DFT results

## orthorhombic Sc3Rh2Si2 [Pbcm, #57]
r²SCAN results
magnetic moment per atom: 0.05 Bohr magnetons per atom

## botallackite (Cu2(OH)3Cl)
r²SCAN+rVV10 results
magnetic moment per atom: 0.00 Bohr magnetons per atom

## Fe2Ir4GaAl [P4/mmm]
HSE results
magnetic moment per atom: 1.24 Bohr magnetons per atom

## monoclinic GdICl2 [C2/m, #12]
r²SCAN+rVV10 results
magnetic moment per atom: 0.00 Bohr magnetons per atom

## La2NdGa3Al2O12 [I41/acd]
r²SCAN results
remark: 4f moments left out
magnetic moment per atom: 0.00 Bohr magnetons per atom

## Cs2NbNiS4 [Fddd]
r²SCAN+rVV10 results
magnetic moment per atom: 0.00 Bohr magnetons per atom

## FeSc2GaO6 [Pna21]
r²SCAN+U results
magnetic moment per atom: 0.00 Bohr magnetons per atom

## monoclinic Y4Fe2InGe4 [C2/m, #12]
r²SCAN results
magnetic moment per atom: 0.46 Bohr magnetons per atom

## tetragonal Ta5Mn4Co [P4/mmm, #123]
r²SCAN results
magnetic moment per atom: 0.00 Bohr magnetons per atom

## Y2In3N5 [P3m1]
r²SCAN results
magnetic moment per atom: 0.01 Bohr magnetons per atom

## Mn6Ge2P [P-62m], (10-10) surface, 10.9 Å film
HSEsol results
magnetic moment per atom: 2.33 Bohr magnetons per atom

## Rh2CoAl2 [I4/mmm]
optB86b-vdW results
magnetic moment per atom: 0.46 Bohr magnetons per atom

## MnTeO4 [P21/c]
r²SCAN+U results
magnetic moment per atom: 0.00 Bohr magnetons per atom

## cubic ordered Ta0.25Nb0.75C [Pm-3m, #221]
r²SCAN+rVV10 results
magnetic moment per atom: 0.00 Bohr magnetons per atom

## orthorhombic CoFe7B4 [Amm2, #38]
r²SCAN results
magnetic moment per atom: 1.42 Bohr magnetons per atom

## nevskite (BiSe) [P-3m1]
r²SCAN+D4 results
magnetic moment per atom: 0.00 Bohr magnetons per atom

## monoclinic FeNb2S6 [Cc, #9]
GGA-PBEsol results
magnetic moment per atom: 0.09 Bohr magnetons per atom

## tetragonal FeCo2PdN [P4/mmm, #123]
HSE12s results
magnetic moment per atom: 1.44 Bohr magnetons per atom

## D022 TaPd3 [I4/mmm, #139]
vdW-DF-cx results
magnetic moment per atom: 0.00 Bohr magnetons per atom

## Sc6Rh2Ga [Immm]
r²SCAN results
magnetic moment per atom: 0.00 Bohr magnetons per atom

## orthorhombic Sn(PO4)F [Pnma, #62]
r²SCAN+rVV10 results
magnetic moment per atom: 0.00 Bohr magnetons per atom

## Fe4Ge, thin film exposing the (110) face, ca. 9 Å thick
HSEsol results
magnetic moment per atom: 2.32 Bohr magnetons per atom

## Tl2RuBr6 [P4/mnc]
r²SCAN+rVV10 results
magnetic moment per atom: 0.00 Bohr magnetons per atom

## monoclinic SrAuO2 [C2/m, #12]
r²SCAN results
magnetic moment per atom: 0.00 Bohr magnetons per atom